Simulation summary

According to r2SCAN meta-GGA, PtGe$_2$(101) [Pnnm, no. 58] (terminated by Ge over Pt) has a work function of 4.71 eV.
According to r2SCAN+D3(BJ)-ATM+SOC, SrAu$_3$Si$_2$(100) [C2/m, no. 12] (film 21.9 angstroms in thickness) has a work function of 3.70 eV.
According to r2SCAN meta-GGA, Ti$_6$O$_2$N(10$\bar{1}$1) [P$\bar{3}$1m, no. 162] (terminated by Ti over Ti) has a work function of 3.37 eV.
According to r2SCAN meta-GGA, the (001) surface of RhGa3 [Cmcm] (ending in Ga over RhGa) has a work function of 4.12 eV.
According to r2SCAN meta-GGA, the (001) surface of BaZnGa2Si [Imm2] (ending in half a plane of Ba over Ga) has a work function of 2.22 eV.
According to r2SCAN meta-GGA, TbAuGe(0001) [P6$_3$mc, no. 186] (terminated by Tb over Ge) has a work function of 3.49 eV.
At the r2SCAN meta-GGA level, the (110) surface of HfTaCr4 [F-43m] (ending in half a plane of Cr over HfTaCr2) shows a work function of 4.26 eV.
According to r2SCAN+rVV10, InIrSe$_3$(0001) [R$\bar{3}$, no. 148] (terminated by 3 Se over Ir) has a work function of 5.92 eV.
At the r2SCAN meta-GGA level, the (110) surface of Ru2IrCuAl2 [P4/mmm] (8.4 Å film) shows a work function of 4.80 eV.
According to r2SCAN meta-GGA, the (101) surface of Ba2MnZn2As2O2 [I4/mmm] (ending in half a plane of MnO over As) has a work function of 2.79 eV.
At the r2SCAN meta-GGA level, TaPtCu(100) [Ama2, no. 40] shows a work function of 4.86 eV.
According to r2SCAN+rVV10, Bi$_3$Se$_2$S$_2$(40$\bar{1}$) [C2/m, no. 12] (terminated by S over Bi) has a work function of 4.66 eV.